First-principles data

Compound	Space group	Theory	Result
orthorhombic MnLa2BaN4	Cmcm, #63	r²SCAN	unit cell volume 567.4 Å³; number of formula units Z 4
norsethite barium magnesium carbonate	R-3c, #167	r²SCAN	unit cell volume (hexagonal axes) 732.0 Å³; number of atoms in the cell 60; volume per atom 12.20 Å³
rhombohedral Al4Zr2C5	R-3m, #166	r²SCAN	unit cell volume (hexagonal axes, 33 atoms) 397.0 Å³; volume per atom 12.03 Å³
tetragonal Lu2CI2	P-4m2, #115	r2SCAN+rVV10	unit cell volume (Z = 1) 133.2 Å³
tetragonal Sn4AuCo	P4/mmm, #123	GGA-PBEsol	unit cell volume (Z = 1) 130.9 Å³
monoclinic SnW2Se3S2Te	Cm, #8	r2SCAN+rVV10	unit cell volume (18 atoms) 416.3 Å³; volume per atom 23.13 Å³
monoclinic Ge3Sc2Se3Te3	C2/m, #12	SevenNet-0 (machine-learned potential)	unit cell volume (22 atoms) 587.4 Å³
B2 HfRu	Pm-3m	r2SCAN+rVV10	unit cell volume (2 atoms) 33.40 Å³
cubic NaK20Ge5O4	F-43m, #216	r²SCAN	unit cell volume 4928 Å³; number of atoms in the cell 120
hexagonal Bi2KRbCs4	P-6m2, #187	GGA-PBEsol	unit cell volume 417.3 Å³; number of formula units Z 1
SrPt2As	I-42d	PET-OMat-S (machine-learned potential)	unit cell volume (16 atoms) 432.6 Å³
CaBeZnAs2	P-3m1	r2SCAN+rVV10	unit cell volume (Z = 2) 190.9 Å³
BaTi30Mo6N39	P-31m	GGA-PBEsol	unit cell volume (76 atoms) 760.8 Å³; volume per atom 10.01 Å³
monoclinic Ga2PN	C2/m, #12	r²SCAN	unit cell volume (16 atoms) 250.2 Å³
orthorhombic VFeMg6O8	Cmmm, #65	r2SCAN+U	unit cell volume (32 atoms) 305.9 Å³; volume per atom 9.560 Å³
Mo3Zn	Pm-3n	DFT-LDA	unit cell volume 114.7 Å³; number of atoms in the cell 8